First-principles data

At the r2SCAN+U+rVV10 level, ordered Rb1.5Li0.5CuBr4 in C2/m shows a volume of 31.4 Å³/atom.
At the HSE06+D3 level, Mo3Se4Te2 in P3m1 shows a lattice constant a of 3.334 Å, a lattice constant c of 20.82 Å, a density of 7.116 g/cm³, a mean distance to the nearest neighbour of 2.572 Å, a shortest distance from Te to its first shell of neighbours of 2.672 Å and a longest distance from Te to its first shell of neighbours of 2.672 Å.
At the SevenNet-0 (machine-learned potential) level, SrPdPt2O6 in Cmmm (+4.5% biaxial strain in the (100) plane, other dimensions held) (remark: without LO-TO splitting) shows a highest zone-center phonon of 597 cm-1.
According to HSE, CaCu3Co4O12 in Im-3 has a calculated gap of one spin of 1.82 eV.
According to r²SCAN, Mg2AgBi in P4/mmm has a width of hyperbolic range of 0.00 eV and a mean interband ε2 from 800 to 2500 nm of 30.
According to r2SCAN with HSE06 band edges, the W self-interstitial in scheelite strontium tungstate in I41/a (in the growth that favours it most) (remark: further charges may be stable) has a formation energy with Fermi level at valence band top (charge +4) of -7.16 eV, a formation energy with Fermi level at valence band top (charge +3) of -5.25 eV, a formation energy with Fermi level at valence band top (charge +2) of -2.79 eV and a formation energy with Fermi level at valence band top (charge 0) of 4.85 eV.
According to HSE, In7N3Sb4 in R3 has a lowest optical phonon at the zone centre (negative if imaginary) of 48.13 cm⁻¹.
At the HSE level, O vacancy in tetragonal SrTiO3 in I4/mcm (remark: sensitive to the host's soft mode; the perfect host can distort, which the reference lacks) shows a net spin moment (charge +2) of 0 μB.